We ran HSE06 on Mg2NiZn in No. 225 and found that its unit cell volume (Z = 4) is 249.2 Å³ and its volume per atom is 15.58 Å³. We ran PET-OMat-S (machine-learned potential) on Cd4PdPtCu6 in No. 166 and found that its unit cell volume (hexagonal axes, Z = 3) is 561.4 Å³ and its volume per atom is 15.59 Å³. When Sr3N2 in P-3m1 is calculated with PBEsol, the unit cell volume (Z = 1) is 121.6 Å³. We ran r²SCAN+rVV10 on Mg2GaSbN4 in Pc and found that its unit cell volume (Z = 2) is 204.8 Å³ and its volume per atom is 12.80 Å³. When VWO4 in No. 65 is calculated with r2SCAN, the unit cell volume (12 atoms) is 127.8 Å³. We ran r²SCAN+U on Ni7CrNb16O48 in No. 5 and found that its unit cell volume is 1616 Å³ and its number of atoms in the cell is 144. We ran AM05 on Lu5In3 in No. 193 and found that its unit cell volume is 418.2 Å³, its number of formula units Z is 2 and its volume per atom is 26.14 Å³. We ran revPBE on GdAg2 in I4/mmm and found that its unit cell volume is 138.4 Å³ and its number of atoms in the cell is 6. When Ta6CAs5 in No. 38 is calculated with r2SCAN, the unit cell volume is 414.6 Å³ and the number of atoms in the cell is 24. When LaNi2In2 in No. 12 is calculated with PBEsol, the unit cell volume is 199.4 Å³ and the number of atoms in the cell is 10. When TiZr3 in No. 221 is calculated with WC, the unit cell volume is 83.83 Å³ and the number of formula units Z is 1. When InGaPAs in P3m1 is calculated with GFN1-xTB (tight binding), the unit cell volume is 97.59 Å³ and the number of formula units Z is 1. When Ca2FeReO6 in P21/c is calculated with r²SCAN+U, the unit cell volume is 233.2 Å³ and the number of formula units Z is 2. When Li2CuP in No. 216 is calculated with BLYP, the unit cell volume is 204.1 Å³, the number of formula units Z is 4 and the volume per atom is 12.75 Å³. We ran r²SCAN+rVV10 on Sc3Zr2Sb3 in No. 193 and found that its unit cell volume is 361.9 Å³ and its number of atoms in the cell is 16. When Ba2CoO4 in No. 14 is calculated with r²SCAN+U, the unit cell volume is 475.2 Å³ and the number of formula units Z is 4. We ran r2SCAN on HfNi4Cu in No. 216 and found that its unit cell volume (24 atoms) is 292.8 Å³. When AgInAl5 in P4/mmm is calculated with PBEsol, the unit cell volume is 133.3 Å³ and the number of formula units Z is 1. When Ti3NbCN3 in No. 99 is calculated with HISS, the unit cell volume (8 atoms) is 77.61 Å³. We ran r2SCAN on CoPtNiAl3 in No. 38 and found that its unit cell volume is 152.1 Å³ and its number of atoms in the cell is 12. We ran r2SCAN on Pb2SnTiO6 in No. 25 and found that its unit cell volume is 132.4 Å³ and its number of formula units Z is 1. We ran HSE06 on YInSc2Ga2N6 in No. 8 and found that its unit cell volume (Z = 2) is 296.9 Å³. We ran r2SCAN on Mn3InC in Pm-3m and found that its unit cell volume (5 atoms) is 68.15 Å³. We ran PBEsol on CuBiO2 in P21/m and found that its unit cell volume is 127.0 Å³, its number of formula units Z is 2 and its volume per atom is 15.88 Å³. When NiCu4 in C2/m is calculated with LDA, the unit cell volume (Z = 2) is 107.3 Å³ and the volume per atom is 10.73 Å³. We ran vdW-DF-C09 on Na2Ge2Se5 in No. 14 and found that its unit cell volume is 2022 Å³, its number of atoms in the cell is 72 and its volume per atom is 28.08 Å³. When Sc4RhCu2In in No. 166 is calculated with r2SCAN, the unit cell volume (hexagonal axes, 24 atoms) is 440.2 Å³ and the volume per atom is 18.34 Å³. When AgSbS2 in No. 166 is calculated with PET-OMat-S (machine-learned potential), the unit cell volume (hexagonal axes, Z = 3) is 258.5 Å³. When LaAuAl5 in P4/mmm is calculated with r2SCAN, the unit cell volume (Z = 1) is 140.7 Å³ and the volume per atom is 20.10 Å³. We ran r2SCAN on Mo4CuPt3 in No. 38 and found that its unit cell volume (16 atoms) is 236.8 Å³ and its volume per atom is 14.80 Å³. We ran r²SCAN+rVV10 on MnRh3Sb4 in No. 4 and found that its unit cell volume is 309.1 Å³, its number of atoms in the cell is 16 and its volume per atom is 19.32 Å³. We ran PET-OMAD-S+D3(BJ) (machine-learned potential) on AlPSe3 in No. 12 and found that its unit cell volume (20 atoms) is 460.8 Å³ and its volume per atom is 23.04 Å³.